monoclinic C6H6AgN3O4 (P21/c) | r²SCAN+rVV10 | average electron effective mass 2.80 m_0